C2N3S3 (P2_1/c, no. 14) by r2SCAN+rVV10 => mean electron effective mass 5.20 electron masses
RbAuUSeS2 (Cmcm, no. 63) by r2SCAN+rVV10 => electrons per atom (filled shells, Rb 4p) 6.0, band centre from the valence band top (filled shells, Rb 4p) -11.39 eV, electrons per atom (filled shells, Au 5d) 9.5, band centre from the valence band top (filled shells, Au 5d) -4.33 eV, electrons per atom (filled shells, U 6d) 2.4, electrons per atom (filled shells, U 5f) 2.9
CaHfSb2 (R-3m) by r2SCAN+rVV10 (remark: metallic, and in good metals electrons carry most of the heat) => bulk over shear modulus 1.68, longitudinal sound speed 4.00 km/s, transverse sound speed 2.30 km/s, mean sound speed 2.56 km/s, Debye temperature 252 K, minimum lattice thermal conductivity 0.52 W/(m K)
BaFe2As2 (Ba122) (I4/mmm, no. 139) by DFT (r2SCAN) => mean Bader charge (Ba) 1.35 e, mean Bader charge (Fe) 0.53 e, mean Bader charge (As) -1.20 e